Simulation summary

## Ba1 O17 Si5 Y4 (P2_1/m)
r2SCAN results
pressure derivative of the band gap: 43.4 meV/GPa
computed band gap volume deformation potential: -5.00 eV
computed volume deformation potential of the minimum direct band gap: -4.69 eV
K: 115 GPa

## Ba2 Ga2 O6 Sr1 (I4/mmm)
r2SCAN results
pressure derivative of the band gap: 37.9 meV/GPa
computed band gap volume deformation potential: -4.21 eV
computed volume deformation potential of the minimum direct band gap: -4.26 eV
K: 111 GPa

## C13H18O2 (P-1)
r²SCAN+rVV10 results
pressure derivative of the band gap: -39.6 meV/GPa
computed band gap volume deformation potential: 0.51 eV
computed volume deformation potential of the minimum direct band gap: 0.51 eV
K: 12.9 GPa